Calculated properties

At the HISS level, W2VC2N in Amm2 shows a volume of the unit cell (Z = 2) of 114.7 Å³ and a volume per atom of 9.560 Å³.